DFT results

crystal  space group  theory  result
GaAl3In2As4P2  Cm  PET-OMat-S+D3(BJ) (machine-learned potential)  unit cell volume (24 atoms) 568.3 Å³; volume per atom 23.68 Å³
Al7P4Sb3  R3m  r2SCAN meta-GGA  unit cell volume (hexagonal axes) 1013 Å³; number of formula units Z 3; volume per atom 24.11 Å³